[SevenNet-0 (machine-learned potential)] In1 N2 Y1 [P4/nmm]: unit cell volume (8 atoms) = 111.5 Å³
[r²SCAN] Mg5Ag [I4/mcm]: unit cell volume = 538.8 Å³, number of formula units Z = 4